Calculated properties

Rb3Cu2MgBr9 (space group P-3m1) | r2SCAN+rVV10 | computed E_g: 0.07 eV
CsKSeF6 (space group P312) | DD-RSH-CAM | computed E_g: 8.96 eV
LiNbO3-type MgTiO3 (space group R3c) | evGW0@r2SCAN | computed E_g: 6.06 eV; vs experiment: MgTiO3 (R-3): band gap = 3.7 eV (298 K)
zinc-blende cadmium(II) telluride (space group F-43m), -1.6% uniaxial strain parallel to [110] | GGA-PBEsol | computed E_g: 0.59 eV; vs experiment: unstrained CdTe (F-43m): band gap = 1.45 eV (298 K)
La3CuN3 (space group P4/mmm) | HSEsol | computed E_g: 0.00 eV
Zr4CoNiPt2 (space group Pm) | HSE | computed E_g: 0.00 eV
AuGaSe2 (space group C2), lattice parameters set to AuInSe2 values | HSE | computed E_g: 1.19 eV
La4CoBi2 (space group P21/m) | HSE | computed E_g: 0.00 eV
Mg6SnSiNF (space group F-43m), -1.6% uniaxial strain parallel to [111] | HSE | computed E_g: 0.00 eV
WMn3 (space group Cmcm), treated as non-magnetic | r²SCAN | computed E_g: 0.00 eV
BaFeBP2O9 (space group P-1) | HSE | computed E_g: 4.04 eV
HfSeH2 (space group R3m), ε_biax = -2.25% in the (0001) plane | WC | computed E_g: 0.18 eV
CdBi2Te2Se2 (space group C2), lattice parameters set to CdIn2Te2Se2 values | HSE12 | computed E_g: 0.90 eV
lithium aluminum ditelluride (LiAlTe2) (space group I-42d) | B3LYP | computed E_g: 3.63 eV
CoNi2Ga (space group P4/mmm) | OFR2 | computed E_g: 0.00 eV
TaIrRhNi (space group Pmmm), lattice parameters set to HfIrRhNi values | PBEsol+SOC | computed E_g: 0.00 eV